Calculated properties

## CdGaSbS (R3m)
strained cells' levels (r²SCAN, without spin-orbit coupling) results
electrons' deformation potential: 4.4 eV

## AgCd2GaS4 (Pmn21)
strained cells' levels (r²SCAN, without spin-orbit coupling) results
electrons' deformation potential: 4.8 eV

## trigonal BiCdI<sub>2</sub> (P-3m1), temperature: 600, bands: hse06, carriers: electrons, doping: 19
strained cells' levels (r²SCAN, without spin-orbit coupling) results
electrons' deformation potential: 1.3 eV

## monoclinic HgS (mercury(II) sulfide) (C2/c), temperature: 600, bands: hse06, carriers: electrons, doping: 19
strained cells' levels (r²SCAN, without spin-orbit coupling) results
electrons' deformation potential: 2.8 eV